Formula & Space group & Functional & Magnetic moment [μB/atom] \\
\hline
monoclinic AgHfGeO5 & C2/c, #15 & r²SCAN & 0.00 \\
Cs2In2Sb2As & P21/c & r2SCAN+rVV10 & 0.00 \\